Q: What does r²SCAN+U give for Rb5LiNiSi2O8 in C2/c, No. 15?
A: The CV,m at 50 K is 110 J/(mol K), the CV,m at 100 K is 187 J/(mol K), the CV,m at 200 K is 274 J/(mol K), the CV,m at 298 K is 325 J/(mol K), the CV,m at 600 K is 389 J/(mol K) and the CV,m at 1000 K is 410 J/(mol K).

Task: estimate the r²SCAN+rVV10 result for Ba3Pb2Cl10 in R-3m, No. 166.
Answer: CV,m at 50 K 166 J/(mol K), CV,m at 100 K 288 J/(mol K), CV,m at 200 K 348 J/(mol K), CV,m at 298 K 362 J/(mol K), CV,m at 600 K 370 J/(mol K) and CV,m at 1000 K 374 J/(mol K)

Task: estimate the DFT (r2SCAN) result for Sr2Bi2O2S3 in C2/m, No. 12.
Answer: CV,m at 50 K 72.9 J/(mol K), CV,m at 100 K 135.9 J/(mol K), CV,m at 200 K 186.3 J/(mol K), CV,m at 298 K 204.3 J/(mol K), CV,m at 600 K 218.7 J/(mol K) and CV,m at 1000 K 222.3 J/(mol K)

Task: estimate the DFT (r2SCAN) result for Sr2Zn2As3 in C2/m, No. 12.
Answer: CV,m at 50 K 67.2 J/(mol K), CV,m at 100 K 128.8 J/(mol K), CV,m at 200 K 161.0 J/(mol K), CV,m at 298 K 168.0 J/(mol K), CV,m at 600 K 172.9 J/(mol K) and CV,m at 1000 K 174.3 J/(mol K)

Q: What does r²SCAN+rVV10 give for anti-Ruddlesden–Popper Ca4Bi2O?
A: The CV,m at 50 K is 61.6 J/(mol K), the CV,m at 100 K is 114.8 J/(mol K), the CV,m at 200 K is 152.6 J/(mol K), the CV,m at 298 K is 163.8 J/(mol K), the CV,m at 600 K is 171.5 J/(mol K) and the CV,m at 1000 K is 173.6 J/(mol K).

Task: estimate the r²SCAN+rVV10 result for Sc2SbTe in P63/mmc, No. 194.
Answer: CV,m at 50 K 32.4 J/(mol K), CV,m at 100 K 67.6 J/(mol K), CV,m at 200 K 89.6 J/(mol K), CV,m at 298 K 94.8 J/(mol K), CV,m at 600 K 98.4 J/(mol K) and CV,m at 1000 K 99.2 J/(mol K)

Task: estimate the DFT (r2SCAN) result for Ba3SrO4 in Cmmm.
Answer: CV,m at 50 K 64.0 J/(mol K), CV,m at 100 K 126.4 J/(mol K), CV,m at 200 K 172.0 J/(mol K), CV,m at 298 K 185.6 J/(mol K), CV,m at 600 K 196.0 J/(mol K) and CV,m at 1000 K 198.4 J/(mol K)

Task: estimate the r²SCAN+rVV10 result for AlPSe4 in P-42c, No. 112.
Answer: CV,m at 50 K 52.8 J/(mol K), CV,m at 100 K 85.8 J/(mol K), CV,m at 200 K 120.0 J/(mol K), CV,m at 298 K 133.8 J/(mol K), CV,m at 600 K 145.2 J/(mol K) and CV,m at 1000 K 148.2 J/(mol K)

Task: estimate the DFT (r2SCAN) result for ordered Sn0.75Ge0.25 in P-4m2, No. 115.
Answer: CV,m at 50 K 10.1 J/(mol K), CV,m at 100 K 18.0 J/(mol K), CV,m at 200 K 22.7 J/(mol K), CV,m at 298 K 23.9 J/(mol K), CV,m at 600 K 24.7 J/(mol K) and CV,m at 1000 K 24.8 J/(mol K)

Q: What does DFT (r2SCAN) give for σ-Ta2Al in P42/mnm, No. 136?
A: The CV,m at 50 K is 20.1 J/(mol K), the CV,m at 100 K is 43.5 J/(mol K), the CV,m at 200 K is 62.7 J/(mol K), the CV,m at 298 K is 68.7 J/(mol K), the CV,m at 600 K is 73.2 J/(mol K) and the CV,m at 1000 K is 74.1 J/(mol K).

Q: What does r²SCAN+rVV10 give for Cs5As2Br12 in R-3m, No. 166?
A: The CV,m at 50 K is 296 J/(mol K), the CV,m at 100 K is 408 J/(mol K), the CV,m at 200 K is 456 J/(mol K), the CV,m at 298 K is 466 J/(mol K), the CV,m at 600 K is 471 J/(mol K) and the CV,m at 1000 K is 473 J/(mol K).

Q: What does r²SCAN+U give for manganese fluosilicate (MnSiF6) in R-3, No. 148?
A: The CV,m at 50 K is 28.0 J/(mol K), the CV,m at 100 K is 64.8 J/(mol K), the CV,m at 200 K is 120.0 J/(mol K), the CV,m at 298 K is 151.2 J/(mol K), the CV,m at 600 K is 184.0 J/(mol K) and the CV,m at 1000 K is 193.6 J/(mol K).

Task: estimate the r²SCAN+U result for SnNbMoO6 in P42nm.
Answer: CV,m at 50 K 18.0 J/(mol K), CV,m at 100 K 62.1 J/(mol K), CV,m at 200 K 131.4 J/(mol K), CV,m at 298 K 168.3 J/(mol K), CV,m at 600 K 207.0 J/(mol K) and CV,m at 1000 K 217.8 J/(mol K)

Q: What does DFT (r2SCAN) give for jeppeite (K2Ti6O13) in C2/m?
A: The CV,m at 50 K is 48 J/(mol K), the CV,m at 100 K is 153 J/(mol K), the CV,m at 200 K is 311 J/(mol K), the CV,m at 298 K is 395 J/(mol K), the CV,m at 600 K is 483 J/(mol K) and the CV,m at 1000 K is 508 J/(mol K).
Measurements on it find a heat capacity of 416 J/(mol K) (300 K).

Q: What does DFT (r2SCAN) give for SrNi2Al9 in P6/mmm?
A: The CV,m at 50 K is 48 J/(mol K), the CV,m at 100 K is 142 J/(mol K), the CV,m at 200 K is 236 J/(mol K), the CV,m at 298 K is 268 J/(mol K), the CV,m at 600 K is 290 J/(mol K) and the CV,m at 1000 K is 296 J/(mol K).

Q: What does r²SCAN+rVV10 give for Sn4TeS3 in Pm?
A: The CV,m at 50 K is 87.2 J/(mol K), the CV,m at 100 K is 144.8 J/(mol K), the CV,m at 200 K is 181.6 J/(mol K), the CV,m at 298 K is 191.2 J/(mol K), the CV,m at 600 K is 197.6 J/(mol K) and the CV,m at 1000 K is 198.4 J/(mol K).